Simulation summary

| Formula | Symmetry | Method | Average partial charge on zirconium by Bader partitioning [e] | Average partial charge on rhodium by Bader partitioning [e] | Average partial charge on gold by Bader partitioning [e] | Average partial charge on zinc by Bader partitioning [e] |
|---|---|---|---|---|---|---|
| Zr3Rh2AuZn3 | P-62m | DFT-r2SCAN | 1.62 | -1.65 | -1.27 | -0.09 |